Calculated properties

Ti-Ni-Pt compound TiNi2Pt9 (P4/mmm); DFT (r2SCAN); abs(m_spin) on Ni (SOC) 0.98 μ_B